First-principles data

Calculations on Mg2Pb intermetallic (space group #62) with r²SCAN yield a cell volume V (12 atoms) of 296.6 Å³.
Calculations on the cesium cadmium antimonide CsCdSb (space group #194) with r²SCAN yield a cell volume V of 245.4 Å³, a number of formula units Z of 2 and a volume per atom of 40.90 Å³.
Calculations on the copper cadmium aluminum sulfide CuCd2AlS4 (space group #82) with r²SCAN yield a cell volume V (16 atoms) of 345.0 Å³.
With r²SCAN, we obtain for AsBa2P3SrTl2 (space group #8) a cell volume V (18 atoms) of 527.5 Å³ and a volume per atom of 29.31 Å³.
With GGA-PBEsol, we obtain for the scandium gallium nitride Sc3GaN4 (space group #8) a cell volume V of 203.7 Å³ and a number of formula units Z of 2.
With GGA-PBEsol, we obtain for the zirconium palladium gallium antimonide Zr7Pd16Ga8Sb (space group #225) a cell volume V of 2083 Å³ and a number of atoms in the cell of 128.
Calculations on FeAl3 intermetallic (space group #136) with r²SCAN yield a cell volume V of 243.2 Å³, a number of atoms in the cell of 16 and a volume per atom of 15.20 Å³.
Calculations on TaNb2Al intermetallic (space group #65) with r²SCAN yield a cell volume V (8 atoms) of 139.8 Å³.